DFT results

* FeRhAs4 [P2/m, No. 10]: DFT (r2SCAN) number of electrons in occupied 4p states per As atom 3.4, E_F-referenced center of mass of the occupied As 4p partial DOS -3.78 eV
* Hf4Mn3Ni [P2/m]: DFT (r2SCAN) number of electrons in occupied 5d states per Hf atom 3.2, E_F-referenced center of mass of the occupied Hf 5d partial DOS -2.13 eV, number of electrons in occupied 3d states per Mn atom 5.7, E_F-referenced center of mass of the occupied Mn 3d partial DOS -2.47 eV, number of electrons in occupied 3d states per Ni atom 8.8, E_F-referenced center of mass of the occupied Ni 3d partial DOS -2.50 eV
* Ba2Hg3Pd7O14 [C2/m, No. 12]: DFT (r2SCAN) number of electrons in occupied 2p states per O atom 4.9, E_F-referenced center of mass of the occupied O 2p partial DOS -4.13 eV
* CoTiTaO6 [P4_2nm, No. 102]: r2SCAN+U number of electrons in occupied 2p states per O atom 4.9, band center ε_2p − E_VBM of occupied O states -3.03 eV
* YSc2Ru [Cmcm, No. 63]: DFT (r2SCAN) number of electrons in occupied 4d states per Y atom 2.1, E_F-referenced center of mass of the occupied Y 4d partial DOS -1.62 eV, number of electrons in occupied 3d states per Sc atom 1.7, E_F-referenced center of mass of the occupied Sc 3d partial DOS -1.62 eV, number of electrons in occupied 4d states per Ru atom 7.6, E_F-referenced center of mass of the occupied Ru 4d partial DOS -2.24 eV
* Zn2SnTa2O8 [C2/c]: DFT (r2SCAN) number of electrons in occupied 3d states per Zn atom 9.9, band center ε_3d − E_VBM of occupied Zn states -5.78 eV, number of electrons in occupied 5s states per Sn atom 1.8, band center ε_5s − E_VBM of occupied Sn states -3.60 eV, number of electrons in occupied 5p states per Sn atom 0.9, band center ε_5p − E_VBM of occupied Sn states -4.53 eV
* Tl3(SeO4)F [P-43m]: DFT (r2SCAN) number of electrons in occupied 2p states per O atom 4.8, band center ε_2p − E_VBM of occupied O states -2.81 eV, number of electrons in occupied 2p states per F atom 5.6, band center ε_2p − E_VBM of occupied F states -2.01 eV
* double perovskite NiMnIn2O6: r2SCAN+U number of electrons in occupied 5p states per In atom 0.7, band center ε_5p − E_VBM of occupied In states -3.94 eV, number of electrons in occupied 2p states per O atom 5.0, band center ε_2p − E_VBM of occupied O states -3.03 eV
* ScNbH4 [P4/mmm]: DFT (r2SCAN) number of electrons in occupied 3d states per Sc atom 1.9, E_F-referenced center of mass of the occupied Sc 3d partial DOS -3.31 eV, number of electrons in occupied 4d states per Nb atom 4.4, E_F-referenced center of mass of the occupied Nb 4d partial DOS -3.17 eV, number of electrons in occupied 1s states per H atom 1.1, E_F-referenced center of mass of the occupied H 1s partial DOS -6.37 eV
* K3AcSb2O6 [P-3m1, No. 164]: DFT (r2SCAN) number of electrons in occupied 5s states per Sb atom 1.3, band center ε_5s − E_VBM of occupied Sb states -6.09 eV, number of electrons in occupied 5p states per Sb atom 1.8, band center ε_5p − E_VBM of occupied Sb states -2.74 eV, number of electrons in occupied 2p states per O atom 5.0, band center ε_2p − E_VBM of occupied O states -1.83 eV
* Sc2MgRh3 [P4/mmm, No. 123]: DFT (r2SCAN) number of electrons in occupied 3d states per Sc atom 1.8, E_F-referenced center of mass of the occupied Sc 3d partial DOS -2.42 eV, number of electrons in occupied 4d states per Rh atom 8.6, E_F-referenced center of mass of the occupied Rh 4d partial DOS -2.40 eV
* La3Pt3Bi4 [I-43d, No. 220]: r2SCAN+rVV10 number of electrons in occupied 6s states per Bi atom 1.7, E_F-referenced center of mass of the occupied Bi 6s partial DOS -10.92 eV, number of electrons in occupied 6p states per Bi atom 3.4, E_F-referenced center of mass of the occupied Bi 6p partial DOS -2.56 eV
* CsAgTcCl6 [P-31c, No. 163]: r2SCAN+rVV10 number of electrons in occupied 3p states per Cl atom 5.5, band center ε_3p − E_VBM of occupied Cl states -2.69 eV
* TaNbO4 [P2/c, No. 13]: DFT (r2SCAN) number of electrons in occupied 5d states per Ta atom 2.4, E_F-referenced center of mass of the occupied Ta 5d partial DOS -7.14 eV, number of electrons in occupied 4d states per Nb atom 3.2, E_F-referenced center of mass of the occupied Nb 4d partial DOS -3.66 eV, number of electrons in occupied 2p states per O atom 4.9, E_F-referenced center of mass of the occupied O 2p partial DOS -6.02 eV
* Zr4C2SbSe [P-6m2, No. 187]: DFT (r2SCAN) number of electrons in occupied 4d states per Zr atom 3.0, E_F-referenced center of mass of the occupied Zr 4d partial DOS -3.10 eV, number of electrons in occupied 2p states per C atom 3.3, E_F-referenced center of mass of the occupied C 2p partial DOS -3.36 eV, number of electrons in occupied 5s states per Sb atom 1.6, E_F-referenced center of mass of the occupied Sb 5s partial DOS -9.87 eV
* Hf2VRu5B2 [P4/mbm]: DFT (r2SCAN) number of electrons in occupied 2p states per B atom 2.5, E_F-referenced center of mass of the occupied B 2p partial DOS -4.17 eV
* CeCoPH [P4/nmm]: DFT (r2SCAN) number of electrons in occupied 5d states per Ce atom 2.3, E_F-referenced center of mass of the occupied Ce 5d partial DOS -3.19 eV, number of electrons in occupied 4f states per Ce atom 1.1, E_F-referenced center of mass of the occupied Ce 4f partial DOS -0.48 eV, number of electrons in occupied 3d states per Co atom 7.9, E_F-referenced center of mass of the occupied Co 3d partial DOS -2.18 eV
* SrAu2Si [Cmcm, No. 63]: DFT (r2SCAN) number of electrons in occupied 5d states per Au atom 9.7, E_F-referenced center of mass of the occupied Au 5d partial DOS -4.94 eV, number of electrons in occupied 3p states per Si atom 3.3, E_F-referenced center of mass of the occupied Si 3p partial DOS -3.57 eV
* Ba4In3Ge [Pmm2, No. 25]: DFT (r2SCAN) number of electrons in occupied 5p states per Ba atom 6.0, E_F-referenced center of mass of the occupied Ba 5p partial DOS -14.20 eV, number of electrons in occupied 5s states per In atom 1.5, E_F-referenced center of mass of the occupied In 5s partial DOS -5.09 eV, number of electrons in occupied 5p states per In atom 2.7, E_F-referenced center of mass of the occupied In 5p partial DOS -1.42 eV
* BaAg2Ga [P6_3/mmc, No. 194]: DFT (r2SCAN) number of electrons in occupied 4p states per Ga atom 3.0, E_F-referenced center of mass of the occupied Ga 4p partial DOS -2.08 eV
* Ba4Bi3F17 [P1, No. 1]: DFT (r2SCAN) number of electrons in occupied 2p states per F atom 5.7, band center ε_2p − E_VBM of occupied F states -2.34 eV
* Y2Mn2Ni15 [R-3m]: DFT (r2SCAN) number of electrons in occupied 4d states per Y atom 2.3, E_F-referenced center of mass of the occupied Y 4d partial DOS -2.82 eV, number of electrons in occupied 3d states per Mn atom 5.6, E_F-referenced center of mass of the occupied Mn 3d partial DOS -2.91 eV, number of electrons in occupied 3d states per Ni atom 8.8, E_F-referenced center of mass of the occupied Ni 3d partial DOS -2.12 eV
* AmIF [P4/nmm]: r2SCAN+rVV10 number of electrons in occupied 6d states per Am atom 0.9, band center ε_6d − E_VBM of occupied Am states -5.49 eV, number of electrons in occupied 5f states per Am atom 7.0, band center ε_5f − E_VBM of occupied Am states -0.14 eV, number of electrons in occupied 5p states per I atom 5.2, band center ε_5p − E_VBM of occupied I states -4.15 eV
* cubic TiAl3: DFT (r2SCAN) number of electrons in occupied 3d states per Ti atom 3.2, E_F-referenced center of mass of the occupied Ti 3d partial DOS -2.14 eV, number of electrons in occupied 3p states per Al atom 2.2, E_F-referenced center of mass of the occupied Al 3p partial DOS -4.29 eV
* Sc2Pt9Ge [P4/mmm]: DFT (r2SCAN) number of electrons in occupied 4p states per Ge atom 2.6, E_F-referenced center of mass of the occupied Ge 4p partial DOS -5.42 eV
* Sc3Ni8Ge [R3m, No. 160]: DFT (r2SCAN) number of electrons in occupied 3d states per Sc atom 2.0, E_F-referenced center of mass of the occupied Sc 3d partial DOS -2.44 eV, number of electrons in occupied 3d states per Ni atom 8.9, E_F-referenced center of mass of the occupied Ni 3d partial DOS -2.05 eV, number of electrons in occupied 4s states per Ge atom 1.5, E_F-referenced center of mass of the occupied Ge 4s partial DOS -9.21 eV
* Ti5Si2Te [I4/mcm, No. 140]: DFT (r2SCAN) number of electrons in occupied 5p states per Te atom 4.3, E_F-referenced center of mass of the occupied Te 5p partial DOS -5.05 eV
* LaAgTa2O7 [I-4m2, No. 119]: DFT (r2SCAN) number of electrons in occupied 4d states per Ag atom 9.9, band center ε_4d − E_VBM of occupied Ag states -0.92 eV, number of electrons in occupied 5d states per La atom 1.1, band center ε_5d − E_VBM of occupied La states -3.72 eV, number of electrons in occupied 4f states per La atom 0.2, band center ε_4f − E_VBM of occupied La states -2.63 eV
* Zr2Pd8Si [Immm, No. 71]: DFT (r2SCAN) number of electrons in occupied 4d states per Zr atom 2.8, E_F-referenced center of mass of the occupied Zr 4d partial DOS -2.96 eV, number of electrons in occupied 4d states per Pd atom 9.3, E_F-referenced center of mass of the occupied Pd 4d partial DOS -3.34 eV, number of electrons in occupied 3p states per Si atom 2.8, E_F-referenced center of mass of the occupied Si 3p partial DOS -4.16 eV
* Cs2PaF7 [C2/c]: DFT (r2SCAN) number of electrons in occupied 5p states per Cs atom 5.9, band center ε_5p − E_VBM of occupied Cs states -4.28 eV, number of electrons in occupied 6d states per Pa atom 1.3, band center ε_6d − E_VBM of occupied Pa states -2.63 eV, number of electrons in occupied 5f states per Pa atom 1.3, band center ε_5f − E_VBM of occupied Pa states -1.57 eV
* Ba3PdAu3 [Imm2]: DFT (r2SCAN) number of electrons in occupied 5p states per Ba atom 6.0, E_F-referenced center of mass of the occupied Ba 5p partial DOS -14.10 eV, number of electrons in occupied 4d states per Pd atom 9.7, E_F-referenced center of mass of the occupied Pd 4d partial DOS -2.40 eV, number of electrons in occupied 5d states per Au atom 9.8, E_F-referenced center of mass of the occupied Au 5d partial DOS -4.52 eV
* YCo2Ga3 [P6/mmm, No. 191]: DFT (r2SCAN) number of electrons in occupied 4d states per Y atom 2.1, E_F-referenced center of mass of the occupied Y 4d partial DOS -2.44 eV, number of electrons in occupied 3d states per Co atom 7.9, E_F-referenced center of mass of the occupied Co 3d partial DOS -1.91 eV, number of electrons in occupied 4s states per Ga atom 1.0, E_F-referenced center of mass of the occupied Ga 4s partial DOS -7.28 eV